First-principles data

Within r²SCAN with HSE06 band edges, diamond(110) contacted by TaNi<sub>2</sub>Ga (remark: this method failed its lab check) is found to have an n-type Schottky barrier height of 4.34 eV and a p-type Schottky barrier height of 0.96 eV.
Fm-3m Al(100) on C2/m Al2O3(100) was studied in r²SCAN+rVV10 with HSE06 band edges (remark: this method failed a lab check: a barrier's change between two metals on one substrate), where its n-type Schottky barrier height equals 2.27 eV and its p-type Schottky barrier height equals 4.37 eV. In the lab, Al on Al2O3 shows a Schottky barrier for electrons of 1.92 eV (film, higher-barrier interface of thin Al-Al2O3-Al sandwich, corrected for Schottky lowering, internal photoemission).
Within r²SCAN with HSE06 band edges, SiGe(110) contacted by Ru is found to have an n-type Schottky barrier height of 0.78 eV and a p-type Schottky barrier height of 0.26 eV.
Within r²SCAN+rVV10 with HSE06 band edges, the Ti<sub>2</sub>GaN(0001) (P6<sub>3</sub>/mmc)/OsAs<sub>2</sub>(010) (Pnnm) interface (remark: this method failed a lab check: a barrier's change between two metals on one substrate) is found to have an n-type Schottky barrier height of 0.0880 eV and a p-type Schottky barrier height of 1.17 eV.
Pm-3m FeNi3(110) on R-3m B6O(01-12) was studied in r²SCAN+rVV10 with HSE06 band edges (remark: this method failed a lab check: a barrier's change between two metals on one substrate), where its n-type Schottky barrier height equals 1.13 eV and its p-type Schottky barrier height equals 1.67 eV.
Within r²SCAN with hybrid band edges, amorphous Y<sub>0.8</sub>Hf<sub>0.2</sub>O<sub>0.97</sub>N<sub>0.42</sub> on a GaN substrate (remark: a learned potential made the glass; this method failed a lab check: barrier for electrons) is found to have a conduction band offset (Y<sub>0.8</sub>Hf<sub>0.2</sub>O<sub>0.97</sub>N<sub>0.42</sub> relative to GaN) of 1.096 eV.
the PdCoO<sub>2</sub>(01-12) (R-3m)/MoO<sub>3</sub>(100) (Pnma) interface was studied in r²SCAN+rVV10 with HSE06 band edges (remark: this method failed a lab check: a barrier's change between two metals on one substrate), where its n-type Schottky barrier height equals 0.26 eV and its p-type Schottky barrier height equals 2.94 eV.
Within r²SCAN with HSE06 band edges, InAlAs<sub>2</sub>(001) contacted by HfSi (remark: this method failed a lab check: a barrier's change between two contacts on one III–V crystal; this method failed a lab check: a barrier's change between two nitrides or other such compounds on Si or Ge) is found to have an n-type Schottky barrier height of 0.516 eV and a p-type Schottky barrier height of 0.844 eV.
ML BiOBr supported on Nb<sub>2</sub>CS<sub>2</sub> was studied in r²SCAN+rVV10 with HSE06 band edges (remark: this method failed a lab check: a barrier's change between two contacts, against spectra), where its n-type Schottky barrier height equals 0.832 eV and its p-type Schottky barrier height equals 2.28 eV.
Within r²SCAN+rVV10 with HSE06 band edges, the TbHg(111) (Pm-3m)/C(111) (Fd-3m) interface (remark: this method failed a lab check: a barrier's change between two metals on one substrate; 4f levels left out) is found to have an n-type Schottky barrier height of 4.12 eV and a p-type Schottky barrier height of 1.19 eV.
Within r²SCAN+rVV10 with HSE06 band edges, the Ta(110) (Im-3m)/BaMgF<sub>4</sub>(010) (Cmc2<sub>1</sub>) interface (remark: this method failed a lab check: a barrier's change between two metals on one substrate) is found to have an n-type Schottky barrier height of 2.16 eV and a p-type Schottky barrier height of 7.31 eV.
Within r²SCAN with HSE06 band edges, LuSi on Si(001), with segregated Er (remark: this method failed its lab check; 4f levels left out) is found to have an n-type Schottky barrier height of 0.26 eV and a p-type Schottky barrier height of 0.86 eV.
Within r²SCAN+rVV10 with HSE06 band edges, the RuO<sub>2</sub>(101) (P4<sub>2</sub>/mnm)/FeAs<sub>2</sub>(010) (Pnnm) interface (remark: this method failed a lab check: a barrier's change between two metals on one substrate) is found to have an n-type Schottky barrier height of 0.35 eV and a p-type Schottky barrier height of 0.97 eV.
the TiAlN<sub>2</sub>(001) (P4/mmm) [rock salt (100)]/Ba<sub>2</sub>CaWO<sub>6</sub>(001) (I4/m) interface was studied in r²SCAN+rVV10 with HSE06 band edges (remark: this method failed a lab check: a barrier's change between two metals on one substrate), where its n-type Schottky barrier height equals 1.47 eV and its p-type Schottky barrier height equals 2.78 eV.
Within r²SCAN with HSE06 band edges, CdSe(0001) contacted by Pd<sub>2</sub>Si (remark: this method failed a lab check: a barrier's change between two contacts on one III–V crystal; this method failed a lab check: a barrier's change between two nitrides or other such compounds on Si or Ge) is found to have an n-type Schottky barrier height of 0.129 eV and a p-type Schottky barrier height of 1.29 eV.
Within r²SCAN with HSE06 band edges, InGaP<sub>2</sub>(110) contacted by ScPt<sub>3</sub> (remark: this method failed its lab check) is found to have an n-type Schottky barrier height of 0.52 eV and a p-type Schottky barrier height of 1.21 eV.
InAs(110) contacted by TiNi was studied in r²SCAN with HSE06 band edges (remark: this method failed its lab check), where its n-type Schottky barrier height equals -0.43 eV and its p-type Schottky barrier height equals 0.68 eV.
the LaZn(110) (Pm-3m)/ScAl<sub>3</sub>N<sub>4</sub>(010) (Cm) [wurtzite (11-20)] interface was studied in r²SCAN+rVV10 with HSE06 band edges (remark: this method failed a lab check: a barrier's change between two metals on one substrate), where its n-type Schottky barrier height equals 1.93 eV and its p-type Schottky barrier height equals 3.11 eV.
Within r²SCAN with HSE06 band edges, β-Ga<sub>2</sub>O<sub>3</sub>(100) contacted by ZrGe<sub>2</sub> (remark: this method failed its lab check) is found to have an n-type Schottky barrier height of 0.27 eV and a p-type Schottky barrier height of 3.91 eV.
Within r²SCAN with hybrid band edges, amorphous Hf0.9Sc0.1O1.95 on GaN (remark: a learned potential made the glass; this method failed a lab check: barrier for electrons) is found to have a conduction band offset (Hf<sub>0.9</sub>Sc<sub>0.1</sub>O<sub>1.95</sub> relative to GaN) of 1.734 eV.
diamond(100) contacted by WIr<sub>3</sub> was studied in r²SCAN with HSE06 band edges (remark: this method failed its lab check), where its n-type Schottky barrier height equals 4.49 eV and its p-type Schottky barrier height equals 0.80 eV.
Within r²SCAN+rVV10 with HSE06 band edges, Fm-3m LaH2(110) on Pnma CaSc2O4(001) (remark: this method failed a lab check: a barrier's change between two metals on one substrate) is found to have an n-type Schottky barrier height of 0.57 eV and a p-type Schottky barrier height of 4.62 eV.
Within r²SCAN+rVV10 with HSE06 band edges, the NdSe(100) (Fm-3m)/LaVO<sub>4</sub>(010) (P2<sub>1</sub>/c) interface (remark: this method failed a lab check: a barrier's change between two metals on one substrate; 4f levels left out) is found to have an n-type Schottky barrier height of 0.604 eV and a p-type Schottky barrier height of 4.51 eV.
the Pt<sub>2</sub>Ge<sub>3</sub>(100) (Pnma)/CaBr<sub>2</sub>(100) (Pnnm) interface was studied in r²SCAN+rVV10 with HSE06 band edges (remark: this method failed a lab check: a barrier's change between two metals on one substrate), where its n-type Schottky barrier height equals 2.95 eV and its p-type Schottky barrier height equals 2.94 eV.